{"formula": "LiVHP3O10", "sg": "Pca21", "xc": "PBEsol+U+V (each end's U and V by linear response)", "PBEsol+U+V mean deinsertion voltage from the starting composition to the Li-free host [V]": 3.97}